Computed values

We ran DFT (r2SCAN) on barium lanthanum rhodium oxide (BaLaRhO4) (I4mm, no. 107) (remark: has imaginary modes; without LO-TO splitting) and found that its top optical phonon is 582 cm-1.
When silver zinc gallium sulfide (AgZnGaS3) (I-42d, no. 122) is calculated with hybrid DFT (HSE06) (remark: without LO-TO splitting), the top optical phonon is 385 cm-1.
When CNNb2Ta2 (P3m1, no. 156) (-2% biaxial strain in the (11-20) plane) is calculated with DFT (r2SCAN) (remark: without LO-TO splitting), the top optical phonon is 684 cm-1.
We ran PET-OMat-S (machine-learned potential) on wurtzite-stannite CdCu2Se4Si (+4.5% shear strain between [100] and [001]) (remark: without LO-TO splitting) and found that its top optical phonon is 393 cm-1.
We ran DFT (r2SCAN) on BIn3NSb3 (R3m, no. 160) (remark: without LO-TO splitting) and found that its top optical phonon is 532 cm-1.
When tungsten palladium nickel germanide (WPd2NiGe2) (P-4m2, no. 115) is calculated with PET-OMat-S (machine-learned potential) (remark: without LO-TO splitting), the top optical phonon is 249 cm-1.
When Mg2O7PV (Cm, no. 8) is calculated with DFT (r2SCAN) (remark: without LO-TO splitting), the top optical phonon is 1079 cm-1.
We ran HISS on ordered MgScMo0.5W0.5O4 (C2/m, no. 12) (remark: not the ground state; without LO-TO splitting) and found that its top optical phonon is 666 cm-1.
We ran DFT (r2SCAN) on Sr2BiI (P4/mmm) (remark: without LO-TO splitting) and found that its top optical phonon is 130 cm-1.
We ran PET-OMat-S (machine-learned potential) on Co3AgCu3 intermetallic (I4mm, no. 107) (remark: without LO-TO splitting) and found that its top optical phonon is 246 cm-1.
When chalcopyrite As2MgSi (I-42d, no. 122) is calculated with r2SCAN+D3(BJ)-ATM (remark: without LO-TO splitting), the top optical phonon is 398 cm-1.
We ran DFT (r2SCAN) on Ca3TaO6 (R-3) (remark: has imaginary modes; without LO-TO splitting) and found that its top optical phonon is 742 cm-1.
We ran DFT (r2SCAN) on MnCo2Pb intermetallic (Fm-3m, no. 225) (remark: without LO-TO splitting) and found that its top optical phonon is 221 cm-1.
When AgAl2CuS2Se2 (P1, no. 1) is calculated with DFT (r2SCAN) (remark: without LO-TO splitting), the top optical phonon is 434 cm-1.
We ran r2SCAN+rVV10 on Se4Te2W3 (P-3m1, no. 164) (on the lattice of Zr3Se4Te2) (remark: without LO-TO splitting) and found that its top optical phonon is 196 cm-1.
We ran MACE-MPA-0 (machine-learned potential) on HfPdSi (P21/m) (remark: without LO-TO splitting) and found that its top optical phonon is 343 cm-1.